Crystal, Symmetry, Method, Remark, Result
double perovskite Ba2YSbO6, Fm-3m, DFT-r2SCAN, -, unit cell volume (40 atoms) 599.9 Å³; volume per atom 15.00 Å³
Al2 Cd1 W1, No. 139, DFT-PBEsol, doubtful: it relaxed to a cell whose proportions differ from the given one's by over 8%, unit cell volume 128.6 Å³; number of atoms in the cell 8; volume per atom 16.08 Å³
Bi1 Lu2 O6 Sb1, No. 146, r2SCAN+rVV10, -, "unit cell volume (hexagonal axes, Z = 3) 472.2 Å³"
As4 C1 Zr4, No. 139, DFT-PBEsol, -, unit cell volume 464.0 Å³; number of formula units Z 2
Ba1 F4 Mn1, No. 36, "r2SCAN+U, at 300 K with vibrations", -, unit cell volume (24 atoms) 388.3 Å³
Al5 In1 N5 Sb1, No. 156, DFT-r2SCAN, -, unit cell volume 167.6 Å³; number of formula units Z 1
Ge1 Nb2 Se2 Te2, No. 14, r2SCAN+rVV10, -, unit cell volume 352.2 Å³; number of formula units Z 2
V3Mo3Ni2, R32, PET-OMat-S (machine-learned potential), -, "unit cell volume (hexagonal axes, 24 atoms) 327.1 Å³"
Si, Ia-3, MS-B86bl, -, unit cell volume 292.9 Å³; number of atoms in the cell 16; volume per atom 18.30 Å³
SiPS, Pnma, DFT-r2SCAN, -, unit cell volume (24 atoms) 622.8 Å³
Cd1 K1 Sn1 Te4 Tl1, No. 23, DFT-r2SCAN, -, unit cell volume 550.2 Å³; number of atoms in the cell 16
Cu1 In3 La3 Pd2, No. 189, DFT-PBEsol, -, unit cell volume (9 atoms) 207.1 Å³